Calculated properties

- ordered Sn0.2Ge0.8S (#8): MACE-MPA-0 (machine-learned potential) unit-cell volume (20 atoms) 443.1 Å³, volume per atom 22.15 Å³
- TiMoSn (Pnma): r2SCAN unit-cell volume 211.9 Å³, number of atoms in the cell 12
- Co9 Ga4 Tb3 (#221): PBE unit-cell volume 230.7 Å³, number of atoms in the cell 16
- As2 Cu3 K1 Rb2 (#166): r2SCAN unit-cell volume (hexagonal axes) 639.1 Å³, number of atoms in the cell 24, volume per atom 26.63 Å³
- Ag1 Bi2 Se4 Sn1 (#10): r2SCAN+rVV10 unit-cell volume 206.8 Å³, number of formula units Z 1
- Mo1 Ru1 Ta1 Ti1 (#99): PBEsol unit-cell volume (Z = 1) 61.34 Å³, volume per atom 15.34 Å³
- Al5 As1 P4 (#44): PBEsol unit-cell volume 418.7 Å³, number of formula units Z 2
- Ge1 Li2 O3 (#36): BLYP unit-cell volume 269.8 Å³, number of formula units Z 4
- Rh1 Ti3 (#63): r2SCAN unit-cell volume 249.7 Å³, number of formula units Z 4
- TbScSe2 (Fd-3m): r2SCAN unit-cell volume 1416 Å³, number of atoms in the cell 64
- AlB2-type TiB2 (P6/mmm): r2SCAN unit-cell volume (Z = 1) 25.60 Å³
- Zr3PtCu2Al3 (P-62m): MS2 unit-cell volume (Z = 1) 151.0 Å³
- Ni2 Ti1 Zn1 (#225): PET-OMat-S (machine-learned potential) unit-cell volume 201.9 Å³, number of formula units Z 4
- Br6 Ge1 K2 (#225): PBE unit-cell volume 1187 Å³, number of atoms in the cell 36
- Cu1 Nb1 Rh2 (#123): HSE06 unit-cell volume 55.67 Å³, number of formula units Z 1
- ScTiPt2 (Fm-3m): r2SCAN unit-cell volume (Z = 4) 267.7 Å³
- Ge1 In2 La1 Si1 (#107): PBEsol unit-cell volume (10 atoms) 234.0 Å³
- As1 P3 (#146): r2SCAN unit-cell volume (hexagonal axes, Z = 3) 246.8 Å³
- CsCl-type TiOs: PBE unit-cell volume 29.62 Å³, number of atoms in the cell 2
- Fe1 O10 Ta1 Ti3 (#74): HSE06 unit-cell volume (60 atoms) 708.0 Å³
- Ba3 S4 Sr1 (#123): HSE06 unit-cell volume 252.9 Å³, number of formula units Z 1
- ordered Mg0.8Cd0.2S (#160): PBEsol unit-cell volume (hexagonal axes) 689.4 Å³, number of atoms in the cell 30
- Ge1 O4 Zr1 (#65): PET-MAD-S 1.6 (machine-learned potential) unit-cell volume (Z = 2) 132.9 Å³, volume per atom 11.08 Å³
- RbSc(SeO3)2 (P63mc): RPBE unit-cell volume (Z = 2) 387.8 Å³, volume per atom 19.39 Å³
- Cl3 Na1 (#62): r2SCAN unit-cell volume 381.6 Å³, number of atoms in the cell 16
- Al2 B1 In1 P4 (#156): PET-OMAD-S (machine-learned potential) unit-cell volume (8 atoms) 154.4 Å³, volume per atom 19.31 Å³
- BaSr2CaSe4 (Cmmm): PET-OMat-S+D3(BJ) (machine-learned potential) unit-cell volume 484.1 Å³, number of formula units Z 2, volume per atom 30.26 Å³
- As5 In6 Sb1 (#156): PBEsol unit-cell volume 351.0 Å³, number of atoms in the cell 12
- alpha-LiGaO2 (R-3m): MACE-MPA-0 (machine-learned potential) unit-cell volume (hexagonal axes) 109.0 Å³, number of atoms in the cell 12, volume per atom 9.087 Å³
- CuGa3P2Se2 (P-4m2): r2SCAN+rVV10 unit-cell volume (8 atoms) 166.4 Å³
- Pb4 S1 Se2 Te1 (#115): HSE06 unit-cell volume 327.3 Å³, number of formula units Z 1
- Gd3 N1 Pb1 (#221): r2SCAN unit-cell volume (5 atoms) 115.8 Å³, volume per atom 23.16 Å³